At the r2SCAN+U level, orthorhombic Cr2VMoO8 (Imm2, orthorhombic) shows a formation energy of -2.22 eV per atom.

At the r2SCAN+rVV10 level, orthorhombic Rb2RuTaO6 (Imma, orthorhombic) shows a volumetric mass density of 6.22 g cm⁻³, an energy above the lowest-energy combination of other phases of 45 meV/atom and a cohesive energy of the solid of 5.49 eV per atom.

At the GGA-PBE level, the (11-20) surface of MoP (P-6m2) (6.4 Å film) shows a density of states within about 0.2 eV of the Fermi energy of 0.759 states/eV per atom.

At the GGA-PBEsol level, tetragonal ZrWTi2C4 (I-4m2, tetragonal) shows a formation energy of -0.70 eV per atom.

According to PET-OMat-S (machine-learned potential), tetragonal HfZrCSi (P4/mmm, tetragonal) has a frequency of the lowest Γ-point optical mode (negative values denote imaginary frequencies) of -29.18 cm^-1.

According to GGA-PBE, cubic ordered Hf0.75Ti0.25 (Pm-3m, cubic) has a density of states within about 0.4 eV of the Fermi energy of 1.569 states/eV per atom and a mixing energy relative to Hf and Ti in the Fm-3m structure of 23.40 meV/atom.

According to GGA-PBE, hexagonal Ti4Al2CN (P-6m2, hexagonal) (2 + 2 superlattice) has a V/N of 13.6 Å³ per atom.

At the r²SCAN level, HfWMoC2 (R3m) shows a V/N of 12.6 Å³ per atom.